DFT results

hexagonal RuFe3Ta2 (space group P63/mmc, hexagonal) by r2SCAN meta-GGA → Fe–Fe nearest-neighbor distance 2.35 Å, Fe–Ru nearest-neighbor distance 2.50 Å, Ta–Ru nearest-neighbor distance 2.86 Å